With r2SCAN+rVV10, we obtain for Nb2Te (P4/nmm) a ΔH_f of -0.35 eV atom⁻¹.
With r2SCAN with HSE06 band edges, we obtain for a substitutional phosphorus dopant in diamond-cubic Ge (optimal growth conditions for forming the defect) an E_f(q = +1, E_F = E_VBM) of 0.20 eV, an E_f(q = 0, E_F = E_VBM) of 0.94 eV and an E_f(q = -1, E_F = E_VBM) of 2.18 eV.
Calculations on CdGe2I6 (#12) with rVV10 (remark: without LO-TO splitting) yield an ω_max(Γ) of 157 cm-1.
With r2SCAN with HSE06 band edges, we obtain for the selenium vacancy in Na2Se3 (#62) (4c site at fractional coordinates (0.25, 0.25, 0.84), growth optimized for forming this defect) (remark: further charges may be stable) an E_f(q = 0, E_F = E_VBM) of 0.69 eV.
Calculations on a neutral Ga vacancy in NbRhCoGa (I-4m2) (32-atom cell) with HSE12s yield a DOS within ~0.4 eV of E_F of 0.296 states/eV per atom.
Calculations on AgTi2ZrN (#123) with r2SCAN yield an ε_2 at 3 eV excluding the intraband (Drude) term of 11 and an ε_2 at 5 eV excluding the intraband (Drude) term of 6.0.
With MACE-MPA-0 (machine-learned potential), we obtain for In2TaNbO8 (P2) a compression modulus of 160 GPa.
With r2SCAN+U, we obtain for Mn3CoMgO8 (#12) a mean atoms-in-molecules (AIM) charge on Mg of 1.77 e, a mean atoms-in-molecules (AIM) charge on Co of 1.52 e and a mean atoms-in-molecules (AIM) charge on O of -1.14 e.
Calculations on Al12Mg16S (#160) with r2SCAN yield a mean atoms-in-molecules (AIM) charge on Mg of 1.40 e, a mean atoms-in-molecules (AIM) charge on Al of -1.73 e and a mean atoms-in-molecules (AIM) charge on S of -1.57 e.
Calculations on Pb3Li8 (#166) with r2SCAN yield a λ of 0.31, a percentage of the electron-phonon coupling constant λ from the three lowest branches of 25 %, a T_c of 0.00 K, an anisotropic T_c of 0.00 K, an electronic specific heat coefficient γ including electron-phonon enhancement of 6.3 mJ/(K² mol of formula units) and a density of states at the Fermi level for both spins of 0.18 per eV per atom.
With HSE06, we obtain for TaAlSrBaO6 (#216) a modulus of elasticity (HSE06) of 277 GPa, an elastic shear modulus μ at the HSE06 level of 111 GPa and an incompressibility of 182 GPa.
Calculations on C4H12N2O10P2V2 (#14) with r2SCAN+U+rVV10 yield a N_V (300 K) of 8.6e+20 cm^-3 and a separation of the two highest valence bands in the VBM spin channel of 0.08 eV.
With r2SCAN+U, by a search for non-collinear orders, we obtain for MoFeO3 (#2) a net magnetic moment (non-collinear calculation) of 0.00 μB per formula unit.
With HSE06, we obtain for a random alloy of In1.792Al0.208O3 (R-3c) a calculated energy gap including spin-orbit interaction of 2.83 eV.
Calculations on Pu2NaRbI8 (#10) with r2SCAN+U yield a closest Pu–I contact distance of 3.05 Å, a closest Na–I contact distance of 3.19 Å and a closest Rb–I contact distance of 3.51 Å.
Calculations on holes in Mg2CdSe3 (Cc) with r2SCAN + SOC yield a thermoelectric power (TEP) at 900 K with doping of 1e+18 per cubic centimetre of 734 uV/K, a thermoelectric power (TEP) at 900 K with doping of 1e+19 per cubic centimetre of 536 uV/K, a thermoelectric power (TEP) at 900 K with doping of 1e+20 per cubic centimetre of 339 uV/K and a thermoelectric power (TEP) at 900 K with doping of 1e+21 per cubic centimetre of 156 uV/K.
With r2SCAN, we obtain for Heusler LuPd2In (Fm-3m) a stiffness coefficient c11 of 158 GPa, a stiffness coefficient c12 of 106 GPa and a stiffness coefficient c44 of 56.4 GPa.
With r2SCAN, we obtain for CuTa4Si (#97) a tantalum 5d density of states at the Fermi energy per eV per tantalum atom of 0.65, a copper 3d density of states at the Fermi energy per eV per copper atom of 0.18 and a silicon 3p density of states at the Fermi energy per eV per silicon atom of 0.066.
With r2SCAN, we obtain for Mg2Tm (#194) a maximum ρλ over the transport axes of 16.9 ×10⁻¹⁶ Ω m².
With r2SCAN+rVV10 shifted to the HSE06 gap, we obtain for ZnHgSe2 (#62) an a-axis refractive index at 589 nm of 3.18, a refractive index along the b axis at 589 nm of 2.82 and an index of refraction along c at a wavelength of 589 nm of 2.66.
Calculations on Zn2I3Br3 (#5) with r2SCANh yield a calculated band gap of 2.91 eV.
With r2SCAN, we obtain for InTm2 (#194) an indium electric field gradient (V_zz) of 1.73 ×10²¹ V/m², an EFG asymmetry (In) of 0.00, an In NQCC (absolute value) of 32.3 MHz and an In NQR frequency ν_NQR (highest line) of 5.39 MHz.
Calculations on a two-dimensional structure of Mn2PbBr6 (#12) (1-layer-thick film) with LDA yield a cleaving energy of 0.13 J/m².
With r2SCAN+rVV10, we obtain for tetragonal In(101) grown on hexagonal RhTe(10-10) a work of interfacial separation of 1.29 J/m², a d_min (film–substrate) of 2.67 Å and a CPD of -0.793 eV.
With r2SCAN+rVV10, we obtain for KTlTaBr6 (P-31c) a magnetization of 0.037 T.
Calculations on cubic SrF2(111) grown on rhombohedral Ba2NF(0001) with r2SCAN+rVV10 yield a work of interfacial separation of 0.725 J/m², a d_min (film–substrate) of 2.39 Å and an interfacial dipole of -0.137 eV.
With r2SCAN, we obtain for Al3InAsSb3 (#160) a mean atomic volume of 29.2 Å³/atom.
With HSE06, we obtain for Al3O3(PO4) (R3m) a magnetization M of 0.00 Bohr magnetons per atom.
Calculations on ZnAu2La (#63) with r2SCAN yield a volume-specific absorption cross-section σ_abs/V of a small sphere in H₂O (400–700 nm) of 30 μm²/μm³ and a volume-specific absorption cross-section σ_abs/V of a small sphere in H₂O (700–1350 nm) of 4.5 μm²/μm³.
Calculations on Ni8Au (I4/mmm) with r2SCAN yield a mean atoms-in-molecules (AIM) charge on Ni of 0.07 e and a mean atoms-in-molecules (AIM) charge on Au of -0.59 e.
With r2SCAN, we obtain for Pt9Mg2Y (#123) a mean atoms-in-molecules (AIM) charge on Y of 1.79 e, a mean atoms-in-molecules (AIM) charge on Mg of 1.66 e and a mean atoms-in-molecules (AIM) charge on Pt of -0.57 e.
With r2SCAN, we obtain for a dilute solid solution of phosphorus in TaGe2 (#180) (remark: it replaces Ge; with a chemical potential of 0.0 eV for the replaced atom) a dissolution energy from the elemental solute of -0.26 eV.